Computed values

Calculations on BeZnGe2As4 [I-4] with DFT-r2SCAN yield a phonon entropy at 50 K of 22.4 J/(mol K), a phonon entropy at 100 K of 74.4 J/(mol K), a phonon entropy at 200 K of 167.2 J/(mol K), a phonon entropy at 298 K of 234.4 J/(mol K), a phonon entropy at 600 K of 366.4 J/(mol K) and a phonon entropy at 1000 K of 466.4 J/(mol K).
With r²SCAN+rVV10, we obtain for Cu2MnGeTe4 [I-42m] a phonon entropy at 50 K of 55.2 J/(mol K), a phonon entropy at 100 K of 135.2 J/(mol K), a phonon entropy at 200 K of 252.0 J/(mol K), a phonon entropy at 298 K of 326.4 J/(mol K), a phonon entropy at 600 K of 463.2 J/(mol K) and a phonon entropy at 1000 K of 564.8 J/(mol K).
Calculations on Gd3AlO6 [Cmc21] with DFT-r2SCAN yield a phonon entropy at 50 K of 15 J/(mol K), a phonon entropy at 100 K of 54 J/(mol K), a phonon entropy at 200 K of 137 J/(mol K), a phonon entropy at 298 K of 207 J/(mol K), a phonon entropy at 600 K of 359 J/(mol K) and a phonon entropy at 1000 K of 480 J/(mol K).
With r²SCAN+rVV10, we obtain for SrSb2O4 [C2/m] a phonon entropy at 50 K of 20.3 J/(mol K), a phonon entropy at 100 K of 58.1 J/(mol K), a phonon entropy at 200 K of 126.0 J/(mol K), a phonon entropy at 298 K of 179.2 J/(mol K), a phonon entropy at 600 K of 287.7 J/(mol K) and a phonon entropy at 1000 K of 373.8 J/(mol K).
With DFT-r2SCAN, we obtain for SrNH [Pnma] a phonon entropy at 50 K of 6.3 J/(mol K), a phonon entropy at 100 K of 20.7 J/(mol K), a phonon entropy at 200 K of 46.5 J/(mol K), a phonon entropy at 298 K of 66.3 J/(mol K), a phonon entropy at 600 K of 107.7 J/(mol K) and a phonon entropy at 1000 K of 140.7 J/(mol K).
Calculations on SrB2O4 [P21/c] with DFT-r2SCAN yield a phonon entropy at 50 K of 4.9 J/(mol K), a phonon entropy at 100 K of 19.6 J/(mol K), a phonon entropy at 200 K of 53.9 J/(mol K), a phonon entropy at 298 K of 86.8 J/(mol K), a phonon entropy at 600 K of 172.2 J/(mol K) and a phonon entropy at 1000 K of 251.3 J/(mol K).
Calculations on RbZn4As3 [P4/mmm] with DFT-r2SCAN yield a phonon entropy at 50 K of 56.8 J/(mol K), a phonon entropy at 100 K of 141.6 J/(mol K), a phonon entropy at 200 K of 260.0 J/(mol K), a phonon entropy at 298 K of 336.0 J/(mol K), a phonon entropy at 600 K of 472.8 J/(mol K) and a phonon entropy at 1000 K of 573.6 J/(mol K).
With r²SCAN+rVV10, we obtain for Ag2HgSiTe4 [I-42m] a phonon entropy at 50 K of 92.0 J/(mol K), a phonon entropy at 100 K of 181.6 J/(mol K), a phonon entropy at 200 K of 299.2 J/(mol K), a phonon entropy at 298 K of 374.4 J/(mol K), a phonon entropy at 600 K of 511.2 J/(mol K) and a phonon entropy at 1000 K of 612.0 J/(mol K).
With DFT-r2SCAN, we obtain for CaMg5P4 [P-3m1] a phonon entropy at 50 K of 13 J/(mol K), a phonon entropy at 100 K of 61 J/(mol K), a phonon entropy at 200 K of 170 J/(mol K), a phonon entropy at 298 K of 254 J/(mol K), a phonon entropy at 600 K of 418 J/(mol K) and a phonon entropy at 1000 K of 543 J/(mol K).
With DFT-r2SCAN, we obtain for ZrRhP [Pnma] a phonon entropy at 50 K of 4.5 J/(mol K), a phonon entropy at 100 K of 21.6 J/(mol K), a phonon entropy at 200 K of 56.1 J/(mol K), a phonon entropy at 298 K of 81.6 J/(mol K), a phonon entropy at 600 K of 131.1 J/(mol K) and a phonon entropy at 1000 K of 168.6 J/(mol K).
In experiments on Mg3P2 (Ia-3), the standard entropy is 77 J/(mol K) (298 K). With DFT-r2SCAN, we obtain for cubic Mg3P2 a phonon entropy at 50 K of 5.5 J/(mol K), a phonon entropy at 100 K of 28.0 J/(mol K), a phonon entropy at 200 K of 80.5 J/(mol K), a phonon entropy at 298 K of 121.5 J/(mol K), a phonon entropy at 600 K of 203.0 J/(mol K) and a phonon entropy at 1000 K of 265.5 J/(mol K).
With r²SCAN+rVV10, we obtain for BaZnTiSe4 [P4/nbm] a phonon entropy at 50 K of 44.1 J/(mol K), a phonon entropy at 100 K of 111.3 J/(mol K), a phonon entropy at 200 K of 207.9 J/(mol K), a phonon entropy at 298 K of 272.3 J/(mol K), a phonon entropy at 600 K of 390.6 J/(mol K) and a phonon entropy at 1000 K of 478.8 J/(mol K).
Calculations on TlGaTe2 [I4/mcm] with r²SCAN+rVV10 yield a phonon entropy at 50 K of 50.8 J/(mol K), a phonon entropy at 100 K of 100.4 J/(mol K), a phonon entropy at 200 K of 162.4 J/(mol K), a phonon entropy at 298 K of 200.8 J/(mol K), a phonon entropy at 600 K of 269.6 J/(mol K) and a phonon entropy at 1000 K of 320.4 J/(mol K).
With DFT-r2SCAN, we obtain for double perovskite Sr2GdRuO6 a phonon entropy at 50 K of 19 J/(mol K), a phonon entropy at 100 K of 67 J/(mol K), a phonon entropy at 200 K of 162 J/(mol K), a phonon entropy at 298 K of 237 J/(mol K), a phonon entropy at 600 K of 393 J/(mol K) and a phonon entropy at 1000 K of 516 J/(mol K).
Calculations on CaPdIn [Pnma] with DFT-r2SCAN yield a phonon entropy at 50 K of 16.8 J/(mol K), a phonon entropy at 100 K of 48.6 J/(mol K), a phonon entropy at 200 K of 93.6 J/(mol K), a phonon entropy at 298 K of 122.1 J/(mol K), a phonon entropy at 600 K of 173.7 J/(mol K) and a phonon entropy at 1000 K of 211.8 J/(mol K).
Calculations on Bi2Cu2O2SeS [P4mm] with DFT-r2SCAN yield a phonon entropy at 50 K of 48.8 J/(mol K), a phonon entropy at 100 K of 118.4 J/(mol K), a phonon entropy at 200 K of 221.6 J/(mol K), a phonon entropy at 298 K of 292.0 J/(mol K), a phonon entropy at 600 K of 425.6 J/(mol K) and a phonon entropy at 1000 K of 525.6 J/(mol K).